KLi3B4O8 (space group R-3); DFT (r2SCAN); root-mean-square displacement of K along one axis at 0 K: 0.060 Å; root-mean-square displacement of Li along one axis at 0 K: 0.085 Å; root-mean-square displacement of B along one axis at 0 K: 0.052 Å; root-mean-square displacement of O along one axis at 0 K: 0.056 Å
BaF2(110)/cubic ZrO2(110) heterointerface, coincidence cell 2; r²SCAN+rVV10 with HSE06 band edges; valence band offset of BaF2 with respect to ZrO2: -3.16 eV; conduction band offset of BaF2 with respect to ZrO2: 0.676 eV